Computed values

formula & symmetry & case & method & remark & result \\
\hline
GdCo$_{2}$Si$_{2}$ (001) & I4/mmm, no. 139 & top layer half a layer of Gd, then Si & r2SCAN meta-GGA & - & surface energy per unit area 1.9 J/m² \\
BaEuAu2 & Pmn21 & - & r2SCAN meta-GGA & - & electric field gradient V$_{zz}$ at Ba -6.88 ×10²¹ V/m²; (V$_{xx}$ − V$_{yy}$)/V$_{zz}$ at the Ba site 0.72; Ba quadrupolar coupling magnitude 39.3 MHz; highest NQR transition frequency for Ba 21.2 MHz; electric field gradient V$_{zz}$ at Eu 7.43 ×10²¹ V/m²; (V$_{xx}$ − V$_{yy}$)/V$_{zz}$ at the Eu site 0.49 \\
Cs$_{2}$GaP$_{3}$O$_{10}$ & P2$_{1}$/c, no. 14 & - & r2SCAN meta-GGA & - & phosphorus 3p occupation number per atom 1.1; occupied P 3p band center relative to the valence band maximum -5.56 eV; oxygen 2p occupation number per atom 5.0; occupied O 2p band center relative to the valence band maximum -2.98 eV \\
Sr$_{4}$RhTaO$_{8}$ & Cmmm, no. 65 & native O interstitial & HSE06 hybrid DFT & further charges may be stable & transition level ε(0/2-) measured from the VBM 1.71 eV; transition level ε(0/2-) measured down from the CBM 1.79 eV \\
ordered Mg$_{0.2}$Cd$_{0.8}$S & R3m, no. 160 & neutral Mg vacancy, μ_Mg at the Mg-rich limit & r2SCAN+rVV10 & - & ΔM$_{tot}$ 0.0 Bohr magnetons \\
diamond-structured C (110) covered by Ag (001) & - & - & r2SCAN+rVV10 & - & film–substrate separation 2.01 angstrom \\
Gd$_{3}$Pd$_{6}$Sb$_{5}$ & Pmmn, no. 59 & - & r2SCAN meta-GGA & - & magnetic moment per atom 0.5 Bohr magnetons per atom \\
Sr$_{3}$BN$_{3}$ & P4/mmm, no. 123 & elements: metals & r2SCAN meta-GGA & another defect is cheaper & minimum anti-site pair energy 6.47 eV \\
CeCoSi & P4/nmm, no. 129 & - & r2SCAN meta-GGA & - & color coordinate L* 76; colour parameter a* 0.00; CIE b* 8; CIELAB chroma C* 8 \\
HgAsP & P3m1 & - & r2SCAN+rVV10 & - & shortest As–P bond length 2.36 angstrom; nearest-neighbour Hg–Hg distance 3.41 angstrom \\
Ag2 Se6 U1 Y2 & P-1, #2 & - & r2SCAN+rVV10 shifted to the HSE06 gap & - & RI (long-wavelength limit) 2.51; optical permittivity ε$_{opt}$ 6.32; n at 589 nm 2.70; Δn (long-wavelength limit) 0.135; birefringence (λ = 589 nm) 0.174; photon energy at which the direct absorption coefficient reaches 1 μm⁻¹ 2.37 eV \\
BaSrTe2 & R-3m & electrons & r2SCAN + SOC & - & Seebeck coefficient at 300 K and a carrier concentration of 1e+18 cm⁻³ -486 μV K⁻¹; Seebeck coefficient at 300 K and a carrier concentration of 1e+19 cm⁻³ -291 μV K⁻¹; Seebeck coefficient at 300 K and a carrier concentration of 1e+20 cm⁻³ -118 μV K⁻¹; Seebeck coefficient at 300 K and a carrier concentration of 1e+21 cm⁻³ -30 μV K⁻¹ \\
Sc$_{4}$NiPd$_{2}$Zn & R$\bar{3}$m, no. 166 & - & r2SCAN meta-GGA & - & elastic shear modulus 33.1 GPa; elastic modulus 90.3 GPa; Poisson ratio (ν) 0.36; mass density 6.13 g/cc; bulk modulus of elasticity 109 GPa; universal anisotropic index 0.31 \\
CsCaUBr$_{6}$ & P$\bar{3}$1c, no. 163 & - & r2SCAN+U & - & density of states effective mass for electrons 9.4 m_0; N$_{c}$ at 300 K 7.2e+20 per cm³; spacing of the two lowest conduction bands in the spin channel of the CBM 0.00 eV; opposite-spin CB edge relative to the overall CB minimum 0.51 eV; hole density-of-states effective mass 29 m_0; effective density of states at the valence band edge at 300 K 3.9e+21 per cm³ \\
Ti7Nb8PdC16 & P-1 & - & r2SCAN meta-GGA & - & mass density 6.63 g/cc; signed distance to the hull of all other phases (positive above) 128 meV/atom; energy of cohesion 7.23 eV/atom; DOS(E$_{F}$) 0.33 per eV per atom \\
SrSnSi$_{3}$O$_{9}$ & P$\bar{6}$c2, no. 188 & - & r2SCAN meta-GGA & - & rms thermal displacement of O atoms parallel to c at 298 K 0.098 angstrom; rms displacement of O perpendicular to c at 298 K 0.086 angstrom \\
a-Se$_{48}$Ge$_{39}$Ga$_{13}$ & - & - & a learned potential & - & ρ 4.721 g/cc; atomic density 37.759 atoms/nm³; MCN 3.211 \\
C6H6IKO4S & P21/c & - & r2SCAN+rVV10 & - & electric field gradient V$_{zz}$ at K 1.29 ×10²¹ V/m²; (V$_{xx}$ − V$_{yy}$)/V$_{zz}$ at the K site 0.91; K quadrupolar coupling magnitude 1.89 MHz; highest NQR transition frequency for K 1.07 MHz; electric field gradient V$_{zz}$ at S 0.41 ×10²¹ V/m²; (V$_{xx}$ − V$_{yy}$)/V$_{zz}$ at the S site 0.94 \\
Fe$_{3}$Co$_{4}$ & R$\bar{3}$m, no. 166 & Cu substitutional on Co (site 2 of 2), 1/16 substitution & SOGGA & - & average DOS within approximately ±0.4 eV of the Fermi level 0.875 states/eV per atom; degree of spin polarisation around E$_{F}$ -60.66 %; net spin magnetisation per cell 58.64 Bohr magnetons; largest atomic spin magnetic moment 2.755 Bohr magnetons \\
Ti$_{2}$TcCo & Fm$\bar{3}$m, no. 225 & - & r2SCAN meta-GGA & - & elastic shear modulus 99 GPa; elastic modulus 253 GPa \\
TaOsRh$_{2}$ & P4/mmm, no. 123 & - & r2SCAN meta-GGA & doubtful: differences from other cells or methods may come from unequal k-meshes, smearings or other settings & lowest optical phonon frequency at Γ (imaginary shown as negative) 127.1 cm⁻¹ \\
α-hafnium fluoride & - & - & r2SCAN meta-GGA & - & electric field gradient V$_{zz}$ at Hf -9.79 ×10²¹ V/m²; (V$_{xx}$ − V$_{yy}$)/V$_{zz}$ at the Hf site 0.83; Hf quadrupolar coupling magnitude 798 MHz; highest NQR transition frequency for Hf 158 MHz \\
NASICON-type KSn$_{2}$(PO$_{4}$)$_{3}$ & - & - & r2SCAN meta-GGA & - & bulk-to-shear modulus ratio 1.16; longitudinal wave velocity 5.77 km s⁻¹; S-wave velocity V$_{S}$ 3.65 km s⁻¹; mean sound velocity v$_{m}$ 4.02 km s⁻¹; θ$_{D}$ 505 K; minimum lattice thermal conductivity 1.3 W/(m·K) \\
Cs2 Pd3 S6 U1 & Fmmm, #69 & - & r2SCAN+rVV10 & - & incompressibility 33 GPa \\